Computed values

Compound & Space group & System & Method & Remark & Result \\
\hline
O5 Sc2 W1 & P2$_1$/c, No. 14 & - & DFT-r2SCAN & - & formation energy per atom -3.15 eV per atom \\
Zr4AuZn3 & P4/mmm & - & DFT-r2SCAN & - & D(E) averaged from about 0.2 eV below to about 0.2 eV above E$_F$ 0.582 states/eV per atom \\
cementite-type Fe$_3$B & - & (001) slab & DFT-r2SCAN & - & work function Φ 4.42 eV \\
Fr2PuO2Br4 & P21/c & - & r²SCAN+U & - & closest Pu–O contact distance 1.74 Å; closest Pu–Br contact distance 2.83 Å; closest Fr–O contact distance 3.42 Å \\
L12 TiZn$_3$ & Pm$\bar{3}$m, No. 221 & - & DFT (LDA) & - & D(E) averaged from about 0.4 eV below to about 0.4 eV above E$_F$ 0.741 states/eV per atom \\
In1 Ir1 Pd1 Zn1 & F$\bar{4}$3m, No. 216 & 193Ir Mössbauer spectrum & DFT-r2SCAN & - & δ(Ir) relative to metallic Ir -1.06 mm/s; Ir quadrupole splitting 0.00 mm/s \\
Au3 Ga1 Zr2 & Pmm2, No. 25 & - & DFT-r2SCAN & - & single-crystal elastic constant C11 180 GPa; single-crystal elastic constant C12 93.7 GPa; single-crystal elastic constant C13 88.9 GPa; single-crystal elastic constant C22 257 GPa; single-crystal elastic constant C23 129 GPa; single-crystal elastic constant C33 261 GPa \\
Hf4AgN2 & Cmcm & - & DFT-r2SCAN & - & CIE 1976 lightness 74; CIE 1976 a* coordinate 1; b* coordinate in CIELAB colour space 1; colour coordinate C* (CIELAB) 2 \\
B3 ZnO & - & S atom occupying an O lattice site ($\mathrm{S_{O}}$), Δμ at the growth limit of lowest defect ΔH$_f$ & r²SCAN with HSE06 band edges & further charges may be stable & energy of formation for net charge 0 with the electron chemical potential at the VBM 1.05 eV \\
crystalline RhTa on amorphous HfO2 with 4.5 O/nm² between them & - & - & DFT-r2SCAN & a learned potential made the glass; this method failed its lab check & effective work function 4.498 eV \\
Al1 F2 O6 Sc1 Se2 & Pm, No. 6 & - & DFT-r2SCAN & - & m$_e$* 1.60 m₀ \\
MgHg2Se3 & Cc & - & revTPSS & - & harmonic mean of the directional hole effective masses 0.140 m₀ \\
Hg1 Sc8 Zn1 Zr2 & I4/mmm, No. 139 & - & HSEsol & - & atomic volume 22.7 Å^3/atom \\
Ca1 Hg1 Si1 & F$\bar{4}$3m, No. 216 & - & r²SCAN+rVV10 & - & atomic volume 23.9 Å^3/atom \\
Ag2CdGeS4 & Pna21 & - & G0W0@r²SCAN & - & electron complexity factor (G0W0) 0.9; G0W0 electron effective mass along the lightest direction 0.17 m₀; G0W0 electron effective mass along the heaviest direction 0.19 m₀; assured Fermi surface complexity factor for electrons from G0W0 0.9; assured electron density-of-states effective mass (G0W0) 0.17 m₀ \\
Cd7 S2 Se2 Te3 & R$\bar{3}$m, No. 166 & - & DFT-r2SCAN & - & atomic volume 24.4 Å^3/atom \\
Ni2 O6 Te1 Zn1 & Pnnm, No. 58 & - & r²SCAN+U & - & zz component of the Zn electric-field-gradient tensor in its principal axis system -17.1 ×10²¹ V/m²; asymmetry parameter of the electric field gradient at Zn 0.28; absolute value of the nuclear quadrupole coupling constant of zinc 50.5 MHz; Zn NQR frequency ν$_{NQR}$ (highest line) 14.9 MHz; zz component of the Ni electric-field-gradient tensor in its principal axis system -0.98 ×10²¹ V/m²; asymmetry parameter of the electric field gradient at Ni 0.38 \\
Ca6RhPt & Amm2 & - & r²SCAN+rVV10 & - & formation energy per atom -0.43 eV per atom \\
Co1 La3 Si2 & Pnma, No. 62 & (101) slab & DFT-r2SCAN & - & surface formation energy 0.69 J/m^2 \\
Ga1 Nb1 O4 & C2/m, No. 12 & - & r²SCAN+D3(BJ) & - & direction-averaged optical dielectric constant 4.213; orientationally averaged refractive index in the long-wavelength limit 2.053 \\
rhombohedral LaAlO$_3$ & R$\bar{3}$c, No. 167 & La monovacancy ($\mathrm{V_{La}}$) & r²SCAN with HSE06 band edges & - & zero-phonon line energy E$_{ZPL}$ for capture of an electron by the defect with charge -2 4.05 eV; reorganisation energy λ for electron capture by a centre of charge -2 1.14 eV; mean phonon energy of the q → q − 1 electron-capture transition with q = -2 61 meV; lower-bound estimate of the Huang–Rhys parameter S for electron trapping in charge state -2 18.7; classical barrier height E$_b$ for radiationless electron capture at defect charge -2 1.87 eV; luminescence band maximum for radiative capture of an electron by the defect with charge -2 2.91 eV \\
ordered AlP$_{0.6}$As$_{0.4}$ & I$\bar{4}$m2, No. 119 & - & DFT-r2SCAN & - & formation energy per atom -0.70 eV per atom \\
Hf9 N12 Sc1 & P2/m, No. 10 & (001) slab & DFT-r2SCAN & - & surface formation energy 1.57 J/m^2 \\
Ir4In3Pb3 & P2/c & 2 + 2 superlattice & DFT-PBEsol & - & D(E) averaged from about 0.4 eV below to about 0.4 eV above E$_F$ 0.453 states/eV per atom; polycrystalline shear modulus in the Voigt-Reuss-Hill approximation 35.74 GPa; polycrystalline Young's modulus (Hill) 98.36 GPa; Poisson's ratio (Voigt–Reuss–Hill average) 0.376; polycrystalline longitudinal sound velocity 3.570 km s⁻¹; shear sound speed (polycrystalline) 1.592 km s⁻¹ \\